Computed values

tetragonal GaCu2Sc2 [P4/mbm, No. 127] was studied in r2SCAN meta-GGA, where its unit cell volume (Z = 2) equals 168.4 Å³.
Within PET-OMAD-S (machine-learned potential), Ga2AlAs3 [Cm] is found to have a unit cell volume of 547.1 Å³, a number of formula units Z of 4 and a volume per atom of 22.80 Å³.
Within PET-OMAD-S+D3(BJ) (machine-learned potential), MgCdHg2Se4 [P3m1] is found to have a unit cell volume of 216.5 Å³ and a number of formula units Z of 1.
Within GGA-PBEsol, thortveitite (Sc2Si2O7) [C2/m] is found to have a unit cell volume (22 atoms) of 253.7 Å³ and a volume per atom of 11.53 Å³.
Within DFT-LDA, half-Heusler SnInLi is found to have a unit cell volume of 286.8 Å³ and a number of formula units Z of 4.
orthorhombic InBi2O3I3 [Pmmn, No. 59] was studied in r²SCAN+rVV10, where its unit cell volume (Z = 2) equals 439.6 Å³.
tetragonal Ni6SbTe2 [I4mm, No. 107] was studied in MACE-MPA-0 (machine-learned potential), where its unit cell volume equals 277.6 Å³ and its number of formula units Z equals 2.
monoclinic Bi3SbO2S4 [Cm, No. 8] was studied in GGA-PBEsol, where its unit cell volume equals 434.7 Å³, its number of formula units Z equals 2 and its volume per atom equals 21.73 Å³.